rhombohedral NaLi$_{2}$MoF$_{6}$ [R$\bar{3}$, rhombohedral], ε_[0001] = +1.5%, uniaxial by DFT-PBEsol => lowest optical phonon at the zone centre (negative if imaginary) 108.6 cm⁻¹
tetragonal NdRuGe(001) [P4/nmm, tetragonal] by DFT-r2SCAN => surface energy 0.6 J/m2
Ta$_{28.57}$O$_{71.43}$ glass, F$_{O}$ defect, avg. over sites by DFT-r2SCAN (remark: the same calculation in HSE06 failed its lab check; a learned potential made the glass) => transition level above valence band (+1/0) 3.65 eV, transition level above valence band (0/-1) 3.77 eV, transition level above valence band (+1/-1) 3.71 eV
monoclinic Mg$_{6}$Se$_{5}$S [C2/m, monoclinic] by DFT-r2SCAN => elastic constant (C11) 133 GPa, elastic constant (C12) 36.4 GPa, elastic constant (C13) 34.6 GPa, elastic constant (C22) 133 GPa, elastic constant (C23) 34.6 GPa, elastic constant (C33) 135 GPa
trigonal Fe$_{2}$Rh$_{3}$Ge [P$\bar{3}$m1, trigonal], lattice parameters set to Fe$_{2}$Co$_{3}$Ge values by MS2 => magnetic moment 1.2 μB/atom
HfRhAs [P-62m], (10-10) surface, 11.4 Å film by DFT-PBEsol => surface energy 2.1 J/m2
monoclinic ScAg$_{3}$As$_{2}$O$_{8}$ [C2/m, monoclinic], ε_[010] = +1%, uniaxial by DFT-PBEsol (remark: without LO-TO splitting) => highest zone-center phonon 817 cm-1
orthorhombic KBi$_{3}$O$_{4}$I$_{2}$ [Amm2, orthorhombic] by DFT-r2SCAN => formation energy -1.3 eV/atom
monoclinic ScSbO$_{4}$ [P2$_{1}$/c, monoclinic] by DFT-PBEsol => hole mass (harmonic mean over directions) 1.824 m_e, shear modulus (Hill average) 95.23 GPa, Young's modulus (Hill average) 243.7 GPa, Poisson's ratio (Hill average) 0.280, longitudinal speed of sound in a polycrystal 7.598 km/s
SrThV2O8 [I-4m2] by DFT-r2SCAN => mean Bader charge (Sr) 1.66 e, mean Bader charge (Th) 2.88 e, mean Bader charge (V) 2.26 e, mean Bader charge (O) -1.13 e
Sn5SbTe4 [I4/m] by r2SCAN+rVV10 => formation energy -0.2 eV/atom
Sr3Ga2P4 [C2/c] by DFT-r2SCAN => density 3.89 g/cm³, energy above competing phases -13 meV/atom, cohesive energy 3.79 eV/atom [expt.: density = 3.931 g/cm³ (monoclinic, single crystal, 200 K, X-ray density)]
tetragonal La$_{2}$MgSb$_{2}$ [P4/mbm, tetragonal] by r2SCAN+rVV10 => interband ε2 (3 eV) 16, interband ε2 (5 eV) 8.9
hexagonal BaPd$_{6}$Ga$_{4}$ [P$\bar{6}$m2, hexagonal] by DFT-r2SCAN => interband ε2 (0.5 eV) 55, interband ε2 (0.75 eV) 50, interband ε2 (1 eV) 39, interband ε2 (1.25 eV) 39, interband ε2 (1.5 eV) 24, interband ε2 (2 eV) 16
hexagonal La$_{5}$Pb$_{3}$As [P6$_{3}$/mcm, hexagonal] by DFT-r2SCAN => bulk modulus 51 GPa
monoclinic Ti$_{6}$Ir$_{2}$In [C2/m, monoclinic] by DFT-r2SCAN => unscreened plasma energy of free electrons 2.52 eV, least unscreened plasma energy over polarisations 1.90 eV, lowest plasmon 14.91 eV, sunlight absorbed by an opaque piece 42 %, daylight through a 10 nm film 18 %, width of hyperbolic range 0.00 eV
Sr4As2O [I4/mmm], interstitial As by r2SCAN+rVV10 with HSE06 band edges => zero phonon line (electron capture at charge 0) 1.26 eV, relaxation energy (electron capture at charge 0) 0.45 eV, mean phonon energy (electron capture at charge 0) 29 meV, lower bound on the Huang Rhys factor (electron capture at charge 0) 15.7, classical barrier to nonradiative capture (electron capture at charge 0) 0.37 eV, emission peak if radiative (electron capture at charge 0) 0.81 eV
tetragonal Ti$_{5}$Si$_{2}$Te [I4/mcm, tetragonal] by DFT-r2SCAN => elastic constant (C11) 301 GPa, elastic constant (C12) 64.9 GPa, elastic constant (C13) 78.0 GPa, elastic constant (C33) 228 GPa, elastic constant (C44) 95.4 GPa, elastic constant (C66) 92.5 GPa
cubic MgCd$_{3}$S$_{4}$ [P$\bar{4}$3m, cubic], N$_{S}$ defect by r2SCAN+rVV10 with HSE06 band edges => zero phonon line (electron capture at charge 0) 1.88 eV
TiGe$_{2}$(111)/AlN(10$\bar{1}$0) interface by r2SCAN+rVV10 => shortest distance across 1.96 Å, interface dipole 0.92 eV
tetragonal VPt$_{8}$ [I4/mmm, tetragonal] by DFT-r2SCAN => formation energy -0.3 eV/atom
TeBr2 [P1] by r2SCAN+rVV10 => nearest neighbours (Te–Br) 2.53 Å
tetragonal Hf$_{6}$ZnGa [P4/mmm, tetragonal] by DFT-r2SCAN => calculated band gap with spin-orbit coupling 0.00 eV
hexagonal Zr$_{5}$AgSn$_{3}$(10$\bar{1}$1) [P6$_{3}$/mcm, hexagonal] by DFT-r2SCAN => work function 3.7 eV
C11H19NO8 [P21] by r2SCAN+rVV10 => energy above hull 199 meV/atom, cohesive energy 4.52 eV/atom, density 1.52 g/cm³
orthorhombic La$_{3}$SbBi$_{2}$ [Immm, orthorhombic] by WC => volume 35 Å³/atom
monoclinic AgAlP$_{2}$S$_{6}$ [C2, monoclinic] by DFT-HSE06 => calculated band gap 2.8 eV
monoclinic Sr$_{2}$Ga$_{2}$Al [C2/m, monoclinic] by DFT-r2SCAN => bulk modulus 39 GPa
HfO2 [Pca21], -4.5% uniaxial strain along [001] by DFT-r2SCAN (remark: without LO-TO splitting) => highest zone-center phonon 763 cm-1 [expt.: unstrained HfO2 (monoclinic, P21/c): highest zone-centre phonon = 774 cm⁻¹ (highest Raman-active mode, Raman spectroscopy)]
monoclinic Ag$_{2}$In$_{2}$Se$_{3}$S [C2, monoclinic], Cr$_{In}$ defect by r2SCAN+rVV10 with HSE06 band edges => transition level above valence band (+1/0) 0.49 eV, transition level below conduction band (+1/0) 0.67 eV
triclinic ZnMnP$_{2}$O$_{7}$ [P$\bar{1}$, triclinic] by r2SCAN+U => energy above hull 8 meV/atom, density 4.01 g/cm³
V2GaC [P63/mmc], Mo substituting for V, 1 in 16 by DFT-r2SCAN => density of states within about 0.4 eV of the Fermi level 0.561 states/eV per atom